Computed values

Calculations on a RbSmSe2(0001)/Bi2Te3(0001) junction with r2SCAN+rVV10 yield a work of separation of 0.24 J/m² and a shortest interatomic distance across the interface of 3.80 angstrom.
With r2SCAN+rVV10, we obtain for the calcium copper zinc antimonide Ca2CuZn2Sb3 (space group P63/mmc) a real part ε1 of the complex permittivity for 633 nm light of 26 and an imaginary part of the dielectric function at 633 nm of 7.3.
Calculations on Mg6IrBi2 intermetallic (space group P-62m) with r²SCAN yield an average QTAIM charge of Mg of 1.50 e, an average QTAIM charge of Ir of -4.57 e and an average QTAIM charge of Bi of -2.21 e.
Calculations on BaSrCdBiAs (space group Cmc21) with r2SCAN+rVV10 yield a 11 component of the elastic stiffness tensor in Voigt notation of 79.7 GPa, a 12 component of the elastic stiffness tensor in Voigt notation of 28.7 GPa, a 13 component of the elastic stiffness tensor in Voigt notation of 25.7 GPa, a 22 component of the elastic stiffness tensor in Voigt notation of 57.1 GPa, a 23 component of the elastic stiffness tensor in Voigt notation of 21.2 GPa and a 33 component of the elastic stiffness tensor in Voigt notation of 53.6 GPa.
With r²SCAN, we obtain for ordered Ga0.25Al0.75Sb(102) surface (space group I-42m) (remark: on (102), next to Al and Sb) a dissociative adsorption barrier of gas-phase H2 (r2SCAN) of 0.918 eV, a final-state energy for H2 dissociation onto adjacent sites (r2SCAN) of 0.28 eV and a transition-state energy ETS for dissociative adsorption of H2 (r²SCAN) of 0.92 eV.
Calculations on the lanthanum copper manganese selenide LaCuMnSe3 (space group P21/m) with HSE06 yield a clamped-ion dielectric permittivity ε(∞) of 7.83, a refractive index n of 2.80, a Δn of 0.164, a below-gap reflectance of 0.224 and an electronic polarisability of 22.7 Å³ per formula unit.
Calculations on Ga7P2As4Sb (space group R3m) with PBEsol yield a formation energy from the elements of -0.28 eV/atom.
Calculations on NiAu2InBi intermetallic (space group P3m1) with MACE-MPA-0 (machine-learned potential) yield a cell volume per atom of 23.3 A^3/atom.